- ScPS [Pnma]: HSE calculated least direct gap 0.89 eV, calculated band gap with spin-orbit coupling 0.06 eV, calculated least direct gap with spin-orbit coupling 0.88 eV
- FrNiPS<sub>4</sub> [I4/mcm]: HSE calculated least direct gap 3.10 eV, calculated band gap with spin-orbit coupling 2.99 eV, calculated least direct gap with spin-orbit coupling 3.09 eV